Computed values

| Crystal | Space group | Functional | Result |
|---|---|---|---|
| CuAlP2Se6 | R3 | r2SCAN+rVV10 | average phonon frequency of the Cu atoms 123 cm-1; average phonon frequency of the Al atoms 248 cm-1; average phonon frequency of the P atoms 374 cm-1; average phonon frequency of the Se atoms 145 cm-1 |
| Al2AsCuSe2 | I-4m2 | r2SCAN meta-GGA | average phonon frequency of the Cu atoms 117 cm-1; average phonon frequency of the Al atoms 303 cm-1; average phonon frequency of the As atoms 181 cm-1; average phonon frequency of the Se atoms 159 cm-1 |